DFT results

formula, space group, case, theory, remark, result
In5Ga3Te4Se4, P3m1, "(0001) plane strained biaxially by -1.5%, remaining dimensions unchanged", HSE06+D3, -, calculated energy gap 0.90 eV
strontium praseodymium copper selenide (SrPrCuSe3), Pnma, -, r²SCAN+rVV10, -, electron effective mass along b 0.34 mₑ; electron m* (∥ a) 0.99 mₑ; electron effective mass along the c axis 1.1 mₑ
Rb4OICl, Cmcm, -, r²SCAN+rVV10 shifted to the HSE06 gap, -, na(589 nm) 1.66; refractive index at 589 nm for light polarized along b 1.72; refractive index nc at 589 nm 1.66
Sc4ZrRu5, P4/mmm, -, r2SCAN meta-GGA, -, resistivity–mean free path product along the worst axis 9.29 ×10⁻¹⁶ Ω m²
AsSeI, P21/c, -, r²SCAN+rVV10, -, average atomic basin volume of arsenic from Bader analysis 20.4 Å^3; average atomic basin volume of selenium from Bader analysis 28.9 Å^3; average atomic basin volume of iodine from Bader analysis 40.8 Å^3
ZnAlAsS, R3m, hole carriers, HSE06 + SOC, -, maximum power factor per unit relaxation time (PF/τ) at room temperature 6.4 ×10¹⁰ W/(m K² s); maximum power factor per unit relaxation time (PF/τ) at 600 K 21 ×10¹⁰ W/(m K² s); maximum power factor per unit relaxation time (PF/τ) at 900 K 39 ×10¹⁰ W/(m K² s)
BiI3, P-31m, Cr on Bi's site, r²SCAN+rVV10 with HSE06 band edges, -, no. of unpaired e⁻ (charge 0) 3; no. of unpaired e⁻ (charge -1) 4
I4/mcm ditantalum silicide (211)/P213 iron monosilicide (100), -, -, r²SCAN+rVV10, -, shortest interatomic distance across the interface 2.10 Å; interface dipole barrier -0.192 eV
lanthanum rhodium oxide (La3RhO6), R-3, "(14-50) surface, top layer LaO2, then LaRhO2, from the bulk band edges", r2SCAN meta-GGA, -, surface electron affinity (EA) 1.86 eV
Ba3SbI3(310), Pm-3m, -, r2SCAN meta-GGA, -, surface energy 0.30 J/m^2
Li6Mn9Rh7O32, R-3m, -, r²SCAN+U, the magnetic order is undecided, net magnetization 0.48 μB/atom
Y-Rh-Ir-Ga compound Y2RhIr3Ga4, P-4m2, -, r2SCAN meta-GGA, -, bulk modulus 151 GPa
Ba2LaGaTe3Se2(010), Ima2, -, r2SCAN meta-GGA, -, surface IP 4.62 eV
dicobalt nitride, Pnnm, +3.6% [001]/[100] shear strain, r2SCAN meta-GGA, -, average DOS within approximately ±0.2 eV of the Fermi level 0.795 states/eV per atom; elastic strain energy 4.282 meV atom⁻¹; tangential stress 4.244 GPa
calcium lead telluride (CaPb4Te5), I4/mmm, -, r²SCAN+rVV10, -, average atomic basin volume of calcium from Bader analysis 15.3 Å^3; average atomic basin volume of lead from Bader analysis 27.5 Å^3; average atomic basin volume of tellurium from Bader analysis 42.7 Å^3
Au6BSn2, Fm-3m, with the lattice vectors of Ni6BSn2, r²SCAN+rVV10, -, calculated energy gap 0.00 eV
Ti-Ga-Al compound Ti5Ga2Al, I4/mmm, -, r2SCAN meta-GGA, -, ε1 at 633 nm -0.57; Im(ε) at 633 nm 18
YCrTeO6, P-31c, -, r²SCAN+U and HSE06, -, ν of the strongest IR band 473 cm⁻¹; intensity of the strongest IR band 2331 km/mol; ΣI_IR 6818 km/mol; highest polar LO phonon frequency 750 cm⁻¹
K4TeO5, I4, -, r2SCAN meta-GGA, -, me* (DOS) 0.61 mₑ; conduction-band effective DOS at room temperature 1.2e+19 cm⁻³; energy of the next conduction band above the lowest one 3.46 eV; DOS effective mass m*_DOS (holes) 29 mₑ; effective density of states in the valence band at room temperature 3.9e+21 cm⁻³; E(VB) − E(VB−1) 0.66 eV
zinc aluminum sulfide (ZnAl4S7), Pmn21, -, r²SCAN+rVV10, -, average atomic basin volume of zinc from Bader analysis 16.2 Å^3; average atomic basin volume of aluminum from Bader analysis 5.2 Å^3; average atomic basin volume of sulfur from Bader analysis 33.7 Å^3
barium nickel antimonide (BaNi4Sb12), Im-3, -, r2SCAN meta-GGA, -, CIELAB lightness 81; a* value -1; CIELAB b* 1; C* (CIELAB color) 1
Ca-La-Zn compound Ca3LaZn8, R3m, -, r2SCAN meta-GGA, -, average partial charge on calcium by Bader partitioning 1.29 e; average partial charge on lanthanum by Bader partitioning 1.14 e; average partial charge on zinc by Bader partitioning -0.63 e
strontium calcium palladium arsenide (SrCaPd2As2), P-3m1, -, r2SCAN meta-GGA, -, average atomic basin volume of strontium from Bader analysis 19.1 Å^3; average atomic basin volume of calcium from Bader analysis 14.0 Å^3; average atomic basin volume of palladium from Bader analysis 24.3 Å^3; average atomic basin volume of arsenic from Bader analysis 26.9 Å^3
Ru2GeSi, P21, temperature: 300, r2SCAN meta-GGA, -, c-axis lattice thermal conductivity at room temperature from the Boltzmann transport equation with r2SCAN 10.74 W/mK
CuRhSnS4, Imma, "(001) surface, ending in 2 S over 2 Sn, from the bulk band edges", HSE06 hybrid DFT, -, surface electron affinity (EA) 4.35 eV
Nb4AlGeC2, P-6m2, -, r2SCAN meta-GGA, -, resistivity–mean free path product along the worst axis 70.5 ×10⁻¹⁶ Ω m²
BaNi3FeO8, C2/m, at 300 K, r²SCAN+U, -, frequency at which the normalised accumulated lattice thermal conductivity reaches 50% 124 cm⁻¹; frequency at which the normalised accumulated lattice thermal conductivity reaches 90% 261 cm⁻¹
InSeO3F, P21/m, -, DFT-LDA, -, calculated Eg (direct) 3.392 eV
C16H20ClNO2, P-1, -, r²SCAN+rVV10, -, me* (DOS) 6.0 mₑ; conduction-band effective DOS at room temperature 3.7e+20 cm⁻³; energy of the next conduction band above the lowest one 0.06 eV; hole eff. mass 12 mₑ; DOS effective mass m*_DOS (holes) 9.5 mₑ; effective density of states in the valence band at room temperature 7.4e+20 cm⁻³
SrLaMnTaO6, Pc, at a temperature of 600 K, r²SCAN+U, -, a-axis κph within one 100 nm crystallite 1.6 W/mK; grain-interior phonon thermal conductivity parallel to b at 100 nm grain size 1.4 W/mK; c-axis lattice thermal conductivity of a single 100 nm grain 1.6 W/mK
radium chromium sulfide (RaCrS2), P4/nmm, -, r²SCAN+rVV10, -, partial DOS of Ra 6d states at EF per eV and Ra atom 0.010; partial DOS of Cr 3d states at EF per eV and Cr atom 0.25; partial DOS of S 3p states at EF per eV and S atom 0.041
CaYCuSe2S(001), Cmcm, "top layer half a layer of CaCuS, then Se", r2SCAN meta-GGA, -, out-of-plane displacement of outer calcium atoms (positive away from the slab centre) -0.70 Å; out-of-plane displacement of outer sulfur atoms (positive away from the slab centre) -0.02 Å; out-of-plane displacement of outer copper atoms (positive away from the slab centre) -0.30 Å